DFT results

r²SCAN run on rhombohedral IrPt4 intermetallic (space group R-3m, no. 166) (remark: metallic, and in good metals electrons carry most of the heat) finished: B/G ratio = 3.64, speed of sound (longitudinal) = 4.30 km/s, shear wave velocity = 1.93 km/s, average speed of sound = 2.18 km/s, Debye characteristic temperature = 262 K, glass limit of κ_lat = 0.74 W/(m K)
r²SCAN run on Y3Sc2Al3O12 (space group Ia-3d), neutral Sc vacancy, Sc-rich finished: energy of formation with atoms fixed at their unrelaxed positions = 16.12 eV
r²SCAN run on 4H-SiC–Ta0.6Al0.4O1.8N0.2 interface (remark: a learned potential made the glass) finished: dielectric layer mass density = 5.786 g/cm3, relative permittivity of the insulating film at optical frequencies = 3.580
HSE run on monoclinic Mg3Fe3(AsO4)4 (space group P2_1/c, no. 14) finished: computed energy band gap = 2.81 eV
r²SCAN run on orthorhombic La2AgAl5 intermetallic (space group Cmcm, no. 63) finished: resistivity–mean free path product along the worst axis = 51.4 ×10⁻¹⁶ Ω m²
r²SCAN run on arsenopyrite-type rhodium diantimonide finished: C46 = -24.4 GPa
DFT-LDA run on tetragonal V3Zn intermetallic (space group P4/mmm, no. 123), cell parameters taken from V3Al finished: near-Fermi-level density of states (DOS, window half-width ≈ 0.2 eV) = 0.985 states/eV per atom, ⟨vF⟩ = 2.562 10⁵ m/s
r²SCAN+rVV10 with HSE06 band edges run on CuBr(100) (F-43m)/SrBi2Ta2O9(100) (Cmc2_1) heterojunction finished: valence band step from SrBi2Ta2O9 to CuBr = 2.61 eV, conduction band step from SrBi2Ta2O9 to CuBr = 1.07 eV